When Pb2MgCl6 (P4_2/mnm) is calculated with r2SCAN shifted to the HSE06 gap + spin-orbit coupling, the ordinary refractive index at 589 nm is 2.02 and the refractive index at 589 nm for light polarized along c is 2.07.
We ran r2SCAN+U on LiMgCr(PO4)2 (Cm) and found that its computed bandgap is 3.20 eV.
We ran r2SCAN+rVV10 on amorphous Se-Si-As (25 at.% Si and 5 at.% As, balance Se) (remark: a learned potential made the glass) and found that its harmonic cV at 100 K is 0.224 J g⁻¹ K⁻¹, its harmonic cV at 150 K is 0.275 J g⁻¹ K⁻¹, its harmonic cV at 200 K is 0.307 J g⁻¹ K⁻¹, its harmonic cV at 250 K is 0.328 J g⁻¹ K⁻¹, its harmonic cV at 300 K is 0.341 J g⁻¹ K⁻¹ and its harmonic cV at 400 K is 0.355 J g⁻¹ K⁻¹.
We ran r²SCAN on interstitial Ne in Hf2Al3C4 (P63/mmc) and found that its Ne–host binding energy for a single guest atom is -4.79 eV, its ΔV on adding one Ne atom is 9.2 Å^3 and its change in total magnetic moment of the cell on adding one Ne atom is 0.00 μB.
We ran HSE on ordered In0.8Ga0.2P (C2) and found that its computed minimum direct band gap is 1.56 eV, its computed band gap in the presence of spin-orbit coupling is 1.53 eV, its density is 4.63 g/cm3 and its decomposition energy ΔEd (compound minus competing phases) is 11 meV per atom. In the lab, In0.8Ga0.2P (alloy, F-43m) shows a band gap of 1.54 eV (single crystal, 300 K, direct, absorption).
We ran r2SCAN with HSE06 band edges on a F dopant on an O site in Sr3Ge2B6O16 (P-1) (site 2i at 0.19 0.32 0.99, in the growth that favours it most) and found that its formation energy with the Fermi level at midgap is 1.34 eV.
We ran r²SCAN on SrAuGa2Ge (Imm2) and found that its N(EF) including spin-orbit coupling is 0.32 per eV per atom.
We ran r²SCAN on La(SeO4)F (C2/m) and found that its O 2p orbital occupancy per atom is 4.8, its band center ε_2p − E_VBM of occupied O states is -1.89 eV, its F 2p orbital occupancy per atom is 5.5 and its band center ε_2p − E_VBM of occupied F states is -1.79 eV.
We ran r²SCAN on Ca6HfO8 (Fm-3m) and found that its wavenumber of the most intense Raman band is 341 cm^-1, its percentage of the total Raman spectral area in the strongest line is 52, its Raman scattering efficiency S of the strongest mode is 17 ×10⁻⁹ per cm per sr, its Raman scattering efficiency dS/dΩ summed over all modes is 32 ×10⁻⁹ per cm per sr and its orientationally averaged clamped-ion permittivity is 3.39.
We ran r2SCAN+rVV10 on a film of Al2O3(0001) (R-3c) on CsO(011) (Immm) and found that its work of separation per unit area is 1.10 J m-2, its minimum distance across the interface d_min is 1.79 Å and its interface dipole potential is 2.98 eV.
When CuPt-type In0.5Al0.5P (-3% biaxial strain in the (0001) plane, other dimensions held) is calculated with SCAN+rVV10, the energy relative to the unstrained structure is 27.25 meV per atom and the mean in-plane stress (negative in compression) is -6.667 GPa.
We ran r²SCAN on KBaSb (P6_3/mmc) and found that its V/N is 39.1 Å³/atom.
When hP12-WB2 (P63/mmc) (at 600 K) is calculated with r²SCAN, the third- to second-order force ratio F3/F2 in percent at classical thermal displacements is 18, the % of heat-carrying phonon scattering from 4ph processes is 6 and the wave-like tunneling share of κL in percent is 1.
We ran HSE06 + spin-orbit coupling on conduction electrons in Mg6SiO8 (Fm-3m) and found that its S at carrier concentration 1e+18 cm⁻³ and T = 900 K is -515 μV K⁻¹, its S at carrier concentration 1e+19 cm⁻³ and T = 900 K is -319 μV K⁻¹ and its S at carrier concentration 1e+20 cm⁻³ and T = 900 K is -141 μV K⁻¹.
When Ag6GaSn (P4/mmm) is calculated with r²SCAN, the density of states at the Fermi level is 0.31 per eV per atom.
We ran r2SCAN+rVV10 on CdAt (P-3m1) and found that its V/N is 39.6 Å³/atom.
When Pb2SBr2 (Cmcm) is calculated with r2SCAN shifted to the HSE06 gap + spin-orbit coupling, the long-wavelength limit of the optical refractive index n∞ is 2.60, the high-frequency dielectric constant ε∞ is 6.77, the optical constant n at 589 nm is 2.93, the optical birefringence (λ → ∞) is 0.060, the birefringence (λ = 589 nm) is 0.067 and the direct absorption onset at α = 1 μm⁻¹ is 2.34 eV.
We ran r²SCAN on CoNi2 (Immm) (remark: metallic, and in good metals electrons carry most of the heat) and found that its Wiedemann–Franz estimate of the electron thermal conductivity in PBEsol at 300 K is 410 W/(m K), its Pugh's ratio B/G is 2.19, its P-wave velocity VP is 6.24 km s⁻¹, its vt is 3.32 km s⁻¹, its average sound velocity is 3.71 km s⁻¹, its T_Debye is 504 K and its minimum lattice contribution to the thermal conductivity is 1.5 W/(m K).
When YMnO3 (P63cm) (at 300 K) is calculated with r2SCAN+U, the 50% quantile of the κL-weighted phonon frequency distribution for a 100 nm grain size is 86 cm^-1 and the 90% quantile of the κL-weighted phonon frequency distribution for a 100 nm grain size is 205 cm^-1.
When holes in IrGa2 (Cmcm) is calculated with HSE06 + spin-orbit coupling, the S at carrier concentration 1e+18 cm⁻³ and T = 600 K is 3 μV K⁻¹, the S at carrier concentration 1e+19 cm⁻³ and T = 600 K is 3 μV K⁻¹, the S at carrier concentration 1e+20 cm⁻³ and T = 600 K is 3 μV K⁻¹ and the S at carrier concentration 1e+21 cm⁻³ and T = 600 K is 2 μV K⁻¹.
We ran r²SCAN on cubic double perovskite Sr2ScTaO6 and found that its formation enthalpy is -3.48 eV/atom.
We ran PET-OMat-S (machine-learned potential) on ZrIrAs (P4/nmm) and found that its Hill shear modulus is 31.06 GPa, its Hill-averaged Young's modulus is 86.42 GPa, its elastic stiffness c11 is 163.5 GPa, its elastic stiffness c12 is 145.2 GPa, its elastic stiffness c13 is 95.29 GPa and its elastic stiffness c33 is 192.9 GPa.
When C4H8AgFN8 (P-1) is calculated with r2SCAN+rVV10, the main component Vzz of the EFG tensor at Ag is -20.8 ×10²¹ V/m², the EFG asymmetry parameter η at the Ag site is 0.17, the main component Vzz of the EFG tensor at F is -1.49 ×10²¹ V/m² and the EFG asymmetry parameter η at the F site is 0.85.
We ran r2SCAN+rVV10 on a film of PdCoO2(01-15) (R-3m) on InSe(0001) (R3m) (remark: this method failed a lab check: work of separation) and found that its work of separation per unit area is 1.06 J m-2.